monoclinic Ag4Zn5Al2 in P2/m, #10 by r2SCAN meta-GGA → colour CIELAB (L*) 89, colour CIELAB (a*) 0.00, colour CIELAB (b*) 1, colour CIELAB (C*) 1